DFT results

crystal; symmetry; system; functional; remark; result
BaAu2Bi2; P21/m; -; r²SCAN+rVV10; -; DOS(EF) 0.32 per eV per atom
MgZnTe2; Pmn21; electrons as charge carriers; r²SCAN + SOC; -; "peak thermoelectric power factor per relaxation time at 300 K 10 ×10¹⁰ W/(m K² s); peak thermoelectric power factor per relaxation time at 600 K 34 ×10¹⁰ W/(m K² s); peak thermoelectric power factor per relaxation time at 900 K 64 ×10¹⁰ W/(m K² s)"
GdFeSb3; Pbcm; -; r2SCAN; -; "principal EFG component Vzz at the Fe site -3.87 ×10²¹ V/m²; Fe quadrupolar asymmetry parameter ηQ 0.43"
InGaAlBAs4; I-4; -; SOGGA; doubtful: it includes the strain energy of another functional's geometry; formation energy from the elements -0.09 eV atom⁻¹
AgVICl6; P1; -; r²SCAN+rVV10; -; calculated energy gap 0.66 eV
MgCu4Zn3; P4/mmm; -; r2SCAN; -; DOS(EF) 0.25 per eV per atom
C10H8N2O2; Pc; -; r²SCAN+rVV10; -; formation energy from the elements -0.19 eV atom⁻¹
KCeSiS4; P21; -; r²SCAN+rVV10; -; electron effective mass along the b axis 19 m₀
Cs2GeCl5Br; I4mm; -1.5% uniaxial strain along [001]; PET-OMAD-S (machine-learned potential); -; volume 30.1 Å^3/atom
WInO4; Pmmm; -; LAK; -; mean density of states in a window of roughly ±0.4 eV centred on EF 0.278 states/eV per atom
FeSn(10-10) (P6/mmm) on a TiO2(101) (P42/mnm) substrate; -; -; r²SCAN+rVV10; this method failed a lab check: work of separation; work per unit area to separate the interface into two free surfaces 1.23 J m-2
cesium hexafluorohafnate; P-3m1; fluorine vacancy; DD-RSH-CAM; -; "charge-state transition level (+1/0) referenced to the VBM 10.20 eV; charge-state transition level (+1/0) under the CBM 3.31 eV; charge-state transition level (0/-1) referenced to the VBM 11.81 eV; charge-state transition level (0/-1) under the CBM 1.70 eV"
SrGa2SnO6; R-3; at 300 K; r2SCAN; -; "κ-weighted median phonon group velocity for transport along the most conductive direction 2.9 km/s; median lifetime of the phonons responsible for heat conduction along the easiest heat-flow direction 11 ps"
Rb2TlInSe4; I-4; -; r²SCAN+rVV10; -; effective mass of electrons 0.35 m₀
YCoZn; Pnma; -; r2SCAN; -; "maximum local spin magnetic moment μ_spin within a sphere 1.40 μ_B; energy of the lowest competing magnetic order relative to the lowest altermagnetic order -39 meV per magnetic atom"
rutile germanium dioxide; -; at 600 K; r2SCAN; -; "cubic anharmonicity of the forces at classical thermal amplitudes as a percentage of the harmonic term 15; percent of heat-carrying phonon scattering due to four-phonon processes 5; 100 × κC/(κP + κC) 2"